First-principles data

1. Ta₂V₃C₂N₃ (space group P3m1): PBEsol unit cell volume (Z = 1) 95.81 Å³
2. Tl₂InNpI₆ (space group R3): r2SCAN+U unit cell volume (hexagonal axes) 1447 Å³, number of formula units Z 3